Calculated properties

In7PAsSb5 [P1], neutral Sb vacancy (site 3 of 5), 28-atom cell, from the pure elements by PET-OMat-S (machine-learned potential) → formation enthalpy 1.86 eV